First-principles data

PET-OMat-S (machine-learned potential) gives orthorhombic AuCd5Pd2 in Cmmm (remark: doubtful: it relaxed to a cell whose proportions differ from the given one's by over 8%) a unit-cell volume (Z = 2) of 301.5 Å³.
SCAN gives zinc-blende GeSi a cell volume V of 170.6 Å³ and a number of formula units Z of 4.
r²SCAN+D3(BJ) predicts that monoclinic NbPt2S6Se2Ta in Cm has a volume of the conventional unit cell of 469.6 Å³ and a number of atoms in the cell of 24.
r²SCAN gives triclinic Fe3Li2O5 in P-1 a unit cell volume of 182.0 Å³, a number of atoms in the cell of 20 and a volume per atom of 9.100 Å³.
r²SCAN+U predicts that orthorhombic F5FeKRb2 in Pmm2 has a unit cell volume of 163.5 Å³, a number of formula units Z of 1 and a volume per atom of 18.17 Å³.
PBE+D3 gives ottemannite Sn2S3 in Pnma a conventional cell volume (20 atoms) of 459.6 Å³.
PBEsol predicts that tetragonal CaCu2S4Si in I-42m has a unit cell volume (Z = 2) of 306.3 Å³ and a volume per atom of 19.14 Å³.
r²SCAN+rVV10 gives rhombohedral CaCl2 in R-3m a unit cell volume (hexagonal axes, 9 atoms) of 245.3 Å³ and a volume per atom of 27.26 Å³.
r²SCAN gives orthorhombic Ca3NPt in Pnma a unit cell volume of 424.4 Å³, a number of atoms in the cell of 20 and a volume per atom of 21.22 Å³.
PBEsol+D3(BJ) gives tetragonal Mg5S2Te3 in I-4m2 a cell volume V of 546.0 Å³ and a number of formula units Z of 2.
PBEsol predicts that orthorhombic Mg5Pd3ScZn3 in Imm2 has a unit cell volume (24 atoms) of 396.2 Å³.
PBE predicts that Cu2ZnSnO4 in P-3m1 has a unit cell volume (Z = 1) of 111.2 Å³.
LDA predicts that SrLuZn2Ga2 in P-3m1 has a volume of the conventional unit cell of 121.7 Å³ and a number of formula units Z of 1.
HSE06 predicts that monoclinic BF4Hg in C2/m has a unit cell volume of 374.2 Å³ and a number of atoms in the cell of 24.
PBEsol gives tetragonal GePd in P4/nmm a unit cell volume of 61.50 Å³ and a number of atoms in the cell of 4.
r²SCAN predicts that hexagonal AsC3Hf2Nb2 in P63/mmc has a volume of the conventional unit cell (Z = 2) of 213.6 Å³.
r²SCAN+SOC predicts that Ag3Rh in P63/mmc has a volume of the conventional unit cell of 130.7 Å³ and a number of atoms in the cell of 8.
r²SCAN predicts that hexagonal AgAuNa2Te2 in P-6m2 has a conventional cell volume of 159.6 Å³ and a number of atoms in the cell of 6.
r²SCAN gives Ba3Sr3Ag2Zn in Amm2 a volume of the conventional unit cell of 724.5 Å³ and a number of atoms in the cell of 18.
PBEsol predicts that Li8TiO6 in R-3 has a cell volume V (hexagonal axes, Z = 3) of 368.7 Å³ and a volume per atom of 8.194 Å³.
r²SCAN predicts that KCuH3 in P63/mmc has a volume of the conventional unit cell of 128.2 Å³, a number of formula units Z of 2 and a volume per atom of 12.82 Å³.
SevenNet-l3i5+D3(BJ) (machine-learned potential) gives ScBi3Sb2Te9 in P3m1 a volume of the unit cell (Z = 1) of 481.5 Å³.
MACE-MPA-0 (machine-learned potential) gives orthorhombic GeOs4P3Sr2 in Amm2 a unit cell volume (Z = 2) of 381.5 Å³.
r²SCAN gives trigonal Cu2O4Zn3 in P-3m1 a unit-cell volume of 89.46 Å³ and a number of formula units Z of 1.